compound & symmetry & method & result \\
\hline
Cl2 Co1 Se2 & #10 & r²SCAN+rVV10 & cell volume V 107.4 Å³; number of formula units Z 1 \\
Cr1 Ir6 Ti1 & #187 & DFT (r2SCAN) & cell volume V (8 atoms) 112.0 Å³ \\
Ti4ZnSiC2 & P-6m2 & PET-OMat-S (machine-learned potential) & cell volume V 107.4 Å³; number of atoms in the cell 8 \\
Hf1 O6 Si2 & #15 & DFT (r2SCAN) & cell volume V (Z = 4) 455.8 Å³ \\
Hg2TeS & P4/mmm & DFT (PBEsol) & cell volume V 96.11 Å³; number of atoms in the cell 4; volume per atom 24.03 Å³ \\
Pb1 S3 U1 & #62 & r²SCAN+rVV10 & cell volume V 539.2 Å³; number of atoms in the cell 20 \\
Bi1 Ga4 Sb3 & #6 & vdW-DF2 & cell volume V (8 atoms) 278.5 Å³ \\
C3 Ge5 & #38 & GFN1-xTB (tight binding) & cell volume V (Z = 2) 251.3 Å³; volume per atom 15.71 Å³ \\